Simulation summary

Crystal, Symmetry, Functional, Compression modulus [GPa], experimental value
Bi2FeScO6, Pc, r2SCAN+U, 94, -
YAgTe2, P-42_1m, r2SCAN+rVV10, 47, -
BaLaGa4, Immm, r2SCAN, 55, -
Na2SO4, Cmcm, r2SCAN, 49, "Na2SO4 (thenardite, Fddd): bulk modulus = 43.4 GPa (single crystal, 298 K, adiabatic)"
ScHf4N5, I4/m, r2SCAN, 270, -
C4H7CdIN2OS2, P2_1/c, r2SCAN+rVV10, 14, -
Lu2CdSe4, Fd-3m, r2SCAN+rVV10, 63, -
double perovskite Gd2MgIrO6, -, r2SCAN, 180, -
YPSe3S, P-1, r2SCAN+rVV10, 24, -
molybdenum disilicide, Pnma, r2SCAN, 204, MoSi2 (I4/mmm): bulk modulus = 210 GPa
Na2H4TeO6, C2/c, r2SCAN+rVV10, 44, -
NbMnIr2, P4/mmm, r2SCAN, 225, -
Bi6ZnO8(SO4)2, C2, r2SCAN, 53, -
sodium hexafluoronickelate(III), P2_1/c, r2SCAN+U, 55, -
Sr2AuSb, Amm2, PBEsol, 42, -
Ag2Mg2O3, R-3m, r2SCAN, 142, -